[r²SCAN+rVV10] C20H20N4O18Tb2 (P-1): number of 2p electrons per carbon atom in filled states = 2.4, occupied C 2p band centre relative to the VBM = -5.36 eV, number of 2p electrons per oxygen atom in filled states = 4.8, occupied O 2p band centre relative to the VBM = -3.90 eV
[r2SCAN meta-GGA] NiSbS (Pmn21, #31): number of 3d electrons per nickel atom in filled states = 8.8, normalized first moment of the occupied Ni 3d projected density of states about E_F = -2.59 eV, number of 5s electrons per antimony atom in filled states = 1.8, normalized first moment of the occupied Sb 5s projected density of states about E_F = -9.67 eV, number of 5p electrons per antimony atom in filled states = 3.0, normalized first moment of the occupied Sb 5p projected density of states about E_F = -4.15 eV
[r²SCAN+rVV10] C24H32N2NiO10 (P-1, #2): number of 2p electrons per nitrogen atom in filled states = 3.5, occupied N 2p band centre relative to the VBM = -4.75 eV, number of 1s electrons per hydrogen atom in filled states = 0.6, occupied H 1s band centre relative to the VBM = -6.06 eV, number of 3d electrons per nickel atom in filled states = 8.3, occupied Ni 3d band centre relative to the VBM = -1.20 eV
[r²SCAN+rVV10] TlBrF2 (C2/m): number of 2p electrons per fluorine atom in filled states = 5.6, occupied F 2p band centre relative to the VBM = -2.54 eV
[r2SCAN meta-GGA] Sc6AsP3 (P21/m): number of 3p electrons per phosphorus atom in filled states = 4.1, normalized first moment of the occupied P 3p projected density of states about E_F = -3.53 eV
[r2SCAN meta-GGA] InCo4Yb7Ge12 (P4/m, #83): number of 5s electrons per indium atom in filled states = 0.9, normalized first moment of the occupied In 5s projected density of states about E_F = -5.83 eV, number of 5p electrons per indium atom in filled states = 1.9, normalized first moment of the occupied In 5p projected density of states about E_F = -2.67 eV, number of 4s electrons per germanium atom in filled states = 1.3, normalized first moment of the occupied Ge 4s projected density of states about E_F = -8.68 eV
[r2SCAN meta-GGA] TlCd2Ca3 (Cmmm, #65): number of 4d electrons per cadmium atom in filled states = 10, normalized first moment of the occupied Cd 4d projected density of states about E_F = -8.96 eV, number of 6s electrons per thallium atom in filled states = 1.8, normalized first moment of the occupied Tl 6s projected density of states about E_F = -6.60 eV, number of 6p electrons per thallium atom in filled states = 3.3, normalized first moment of the occupied Tl 6p projected density of states about E_F = -1.39 eV
[r²SCAN+U+rVV10] CrYCsCl6 (C2, #5): number of 5p electrons per cesium atom in filled states = 6.0, occupied Cs 5p band centre relative to the VBM = -8.00 eV, number of 4d electrons per yttrium atom in filled states = 1.6, number of 3d electrons per chromium atom in filled states = 4.6, occupied Cr 3d band centre relative to the VBM = -1.87 eV, number of 3p electrons per chlorine atom in filled states = 5.5
[r2SCAN meta-GGA] AlSrGeF (P4/nmm, #129): number of 3p electrons per aluminum atom in filled states = 1.9, normalized first moment of the occupied Al 3p projected density of states about E_F = -4.95 eV, number of 4s electrons per germanium atom in filled states = 1.4, normalized first moment of the occupied Ge 4s projected density of states about E_F = -8.08 eV, number of 4p electrons per germanium atom in filled states = 3.5, normalized first moment of the occupied Ge 4p projected density of states about E_F = -2.52 eV
[r2SCAN meta-GGA] RhLaSbO6 (P312, #149): number of 5s electrons per antimony atom in filled states = 0.7, occupied Sb 5s band centre relative to the VBM = -8.44 eV, number of 5p electrons per antimony atom in filled states = 1.0, occupied Sb 5p band centre relative to the VBM = -5.45 eV, number of 2p electrons per oxygen atom in filled states = 4.9, occupied O 2p band centre relative to the VBM = -3.40 eV
[r²SCAN+rVV10] C7H14ClNS2Sn (P-1, #2): number of 3p electrons per chlorine atom in filled states = 5.6, occupied Cl 3p band centre relative to the VBM = -1.53 eV
[r²SCAN+rVV10] Bi2Sn3In2 (Pnnm, #58): number of 5s electrons per indium atom in filled states = 1.4, normalized first moment of the occupied In 5s projected density of states about E_F = -4.88 eV, number of 5p electrons per indium atom in filled states = 1.7, number of 5s electrons per tin atom in filled states = 1.6, normalized first moment of the occupied Sn 5s projected density of states about E_F = -6.82 eV, number of 5p electrons per tin atom in filled states = 2.4
[r2SCAN meta-GGA] InMg4Y5 (P4/mmm, #123): number of 4d electrons per yttrium atom in filled states = 2.4, normalized first moment of the occupied Y 4d projected density of states about E_F = -1.16 eV, number of 5s electrons per indium atom in filled states = 1.2, normalized first moment of the occupied In 5s projected density of states about E_F = -5.69 eV, number of 5p electrons per indium atom in filled states = 2.5, normalized first moment of the occupied In 5p projected density of states about E_F = -1.88 eV
[r2SCAN meta-GGA] TiSi2O6 (C2/c, #15): number of 3d electrons per titanium atom in filled states = 1.9, occupied Ti 3d band centre relative to the VBM = -3.15 eV, number of 3p electrons per silicon atom in filled states = 0.9, occupied Si 3p band centre relative to the VBM = -4.31 eV, number of 2p electrons per oxygen atom in filled states = 5.1, occupied O 2p band centre relative to the VBM = -2.50 eV
[r2SCAN meta-GGA] Ce2Te4O11Cl2 (P-1, #2): number of 5p electrons per tellurium atom in filled states = 1.9, occupied Te 5p band centre relative to the VBM = -4.06 eV, number of 3p electrons per chlorine atom in filled states = 5.6, occupied Cl 3p band centre relative to the VBM = -1.02 eV, number of 2p electrons per oxygen atom in filled states = 4.8, occupied O 2p band centre relative to the VBM = -2.43 eV
[r2SCAN meta-GGA] YZnAl (Ima2): number of 4d electrons per yttrium atom in filled states = 2.4, normalized first moment of the occupied Y 4d projected density of states about E_F = -1.91 eV, number of 3d electrons per zinc atom in filled states = 9.9, normalized first moment of the occupied Zn 3d projected density of states about E_F = -7.27 eV, number of 3p electrons per aluminum atom in filled states = 2.6, normalized first moment of the occupied Al 3p projected density of states about E_F = -2.52 eV